C9H8O2S in P21
functional: r²SCAN+rVV10
E_hull: 309 meV per atom
cohesive energy: 4.92 eV/atom
density ρ: 1.49 g/cm³

Rb3K4O2I3 in Immm
functional: r²SCAN+rVV10
E_hull: 26 meV per atom
cohesive energy: 2.82 eV/atom
density ρ: 3.36 g/cm³
formation energy per atom including spin-orbit coupling: -1.456 eV/atom

Ag2Mn3Br8 in R-3m
functional: r²SCAN+U+rVV10
E_hull: 34 meV per atom
density ρ: 4.86 g/cm³

Ti2O(PO4)2 in C2/m
functional: DFT-r2SCAN
E_hull: 0.0 meV per atom
cohesive energy: 6.05 eV/atom
density ρ: 3.36 g/cm³

LiMg2InTe4 in I-42m
functional: r²SCAN+rVV10
E_hull: 3 meV per atom
cohesive energy: 3.12 eV/atom
density ρ: 4.27 g/cm³
formation energy per atom including spin-orbit coupling: -0.877 eV/atom

beryllium bromide in Ibam
functional: r²SCAN+rVV10
E_hull: 0.0 meV per atom
cohesive energy: 3.42 eV/atom
density ρ: 3.57 g/cm³
experimental value: cohesive energy 3.13 eV per atom (heats of formation), density 3.465 g/cm³ (orthorhombic, 298 K)

TlInSiS4 in Pnma
functional: r²SCAN+rVV10
E_hull: 22 meV per atom
cohesive energy: 3.89 eV/atom
density ρ: 4.27 g/cm³
formation energy per atom including spin-orbit coupling: -0.701 eV/atom
experimental value: TlInSiS4 (orthorhombic): density 4.34 g/cm³ (calculated from lattice parameters)

Sc2WO6 in P321
functional: DFT-r2SCAN
E_hull: 0.0 meV per atom
cohesive energy: 6.88 eV/atom
density ρ: 5.84 g/cm³
formation energy per atom including spin-orbit coupling: -3.202 eV/atom

Tl3ErTm2Te6 in C2/m
functional: r²SCAN+rVV10
remark: 4f levels left out
E_hull: 0.0 meV per atom
density ρ: 7.83 g/cm³
formation energy per atom including spin-orbit coupling: -1.173 eV/atom

CmHPo in P-6m2
functional: DFT-r2SCAN
E_hull: 0.0 meV per atom
cohesive energy: 3.81 eV/atom
density ρ: 11.52 g/cm³
net magnetic moment: 0.00 μB per formula unit
formation energy per atom including spin-orbit coupling: -0.962 eV/atom

Cs6AgAu2I3 in C2/m
functional: r²SCAN+rVV10
E_hull: 108 meV per atom
cohesive energy: 2.56 eV/atom
density ρ: 4.47 g/cm³
formation energy per atom including spin-orbit coupling: -0.876 eV/atom

C14H10N2O4PtS4 in P-1
functional: r²SCAN+rVV10
E_hull: 223 meV per atom
cohesive energy: 5.11 eV/atom
density ρ: 2.51 g/cm³
formation energy per atom including spin-orbit coupling: -0.233 eV/atom